First-principles data

Br1 C1 La2 in R-3m by r²SCAN+rVV10 → energy liberated by reaction with solid Al 0.75 eV per Al atom, relative mass increase Δm/m0 for the first Al uptake step 7.3 %